## LiAgTe in Cmme
DFT (PBEsol) results
lowest zone-centre optic mode frequency (negative when imaginary): -28.58 cm⁻¹
relative permittivity ε_r (electronic contribution, averaged over directions): 6.568
directionally averaged long-wavelength refractive index: 2.563

## Zr2Cu7 in C2/m
r2SCAN meta-GGA results
resistivity–mean free path product along the worst axis: 16.3 ×10⁻¹⁶ Ω m²